First-principles data

rhombohedral MgSe₂Sr (space group #166) was studied in r2SCAN, where its effective mass of electrons equals 0.41 m_e.

Within r2SCAN+rVV10, monoclinic PtSnTe₆Ti (space group #8) (-2.4% (010) biaxial strain) is found to have a D(E) averaged from about 0.2 eV below to about 0.2 eV above E_F of 0.179 states/eV per atom, a strain energy E_s of 6.695 meV per atom and a half-trace of the in-plane stress tensor (compression negative) of -1.550 GPa.

the Yb(100) [Fm-3m]/ScB₂(0001) [P6/mmm] interface was studied in r2SCAN+rVV10, where its W_sep equals 3.85 J/m², its minimum atom–atom distance between film and substrate equals 2.51 Å and its V_CPD equals -2.97 eV.

orthorhombic ClK₃O₄ (space group #71) was studied in r2SCAN shifted to the HSE06 gap, where its refractive index extrapolated to infinite wavelength equals 1.58, its ion-clamped dielectric constant equals 2.51, its index of refraction at 589 nm equals 1.76, its optical anisotropy Δn in the long-wavelength limit equals 0.229, its birefringence at 589 nm equals 0.366 and its direct optical absorption onset E_onset at 1 μm⁻¹ equals 2.38 eV.

tetragonal AlCa₂Ge₃Zn₄ (space group #115) was studied in r2SCAN, where its optical dielectric constant (real part, 633 nm) equals 13 and its imaginary part of the dielectric function at 633 nm equals 22.

Within r2SCAN, Th(TeO3)2 (space group P21/c) is found to have a magnetization M of 0.00 Bohr magnetons per atom.

Within r2SCAN+rVV10, trigonal LaSb₂Zn₂ (space group #164) is found to have an interband part of Im ε(ω) at a photon energy of 3 eV of 14 and an interband part of Im ε(ω) at a photon energy of 5 eV of 8.8.

orthorhombic Ag₂GeS₂Te (space group #36) was studied in optB86b-vdW (remark: doubtful: it includes the strain energy of another functional's geometry), where its formation energy equals -0.18 eV/atom.

Within PBEsol, monoclinic Al₄As₄GaInP₂ (space group #8) (in the InGaAl₄P₂Sb₄ lattice) (remark: without LO-TO splitting) is found to have a highest Γ-point phonon frequency of 344 cm⁻¹.

Within r2SCAN, monoclinic Au₂La₃Pd₄ (space group #12) is found to have a first-neighbor distance r(Pd–Pd) of 2.67 Å, a minimum Pd–Au interatomic distance of 2.70 Å and a minimum La–Pd interatomic distance of 3.07 Å.

Within r2SCAN, orthorhombic AlMnV₂ (space group #71) is found to have a ħω_p (intraband, unscreened) of 3.27 eV, a smallest principal Drude plasma energy ħω_p of 1.97 eV, a ħω of the lowest plasmon of 16.80 eV, a solar absorptance at zero transmittance of 45 %, a light transmittance τ_v of a 10 nm layer of 15 % and a width of the hyperbolic region of 0.00 eV.

rhombohedral Co₃PtZr₂ (space group #166) was studied in r2SCAN + spin-orbit coupling, where its orbital contribution to the Zr magnetic moment with spins oriented along the c axis equals -0.010 μ_B, its orbital contribution to the Co magnetic moment with spins oriented along the c axis equals 0.061 μ_B, its orbital contribution to the Pt magnetic moment with spins oriented along the c axis equals 0.006 μ_B, its local orbital moment on Zr for spin quantisation along the a axis equals -0.015 μ_B, its local orbital moment on Co for spin quantisation along the a axis equals 0.075 μ_B and its local orbital moment on Pt for spin quantisation along the a axis equals 0.014 μ_B.

a cubic CoFe₂Ru(100) slab (space group #225) was studied in r2SCAN, where its γ_surf equals 2.86 J/m².

Nb on Lu's site in fergusonite LuNbO4 (space group C2/c) (in the growth that favours it most) was studied in r2SCAN with HSE06 band edges (remark: further charges may be stable), where its formation energy in the +2 charge state with the Fermi level at the valence band maximum equals -6.09 eV.

Within HISS, orthorhombic CHf₂N₂V (space group #44) (in the Hf₂TiCN₂ lattice) is found to have a D(E) averaged from about 0.2 eV below to about 0.2 eV above E_F of 0.152 states/eV per atom.

AuCuZn4 (space group C2/m) was studied in PET-OMat-S (machine-learned potential), where its softest optical mode frequency at q = 0 (negative if unstable) equals 57.37 cm⁻¹.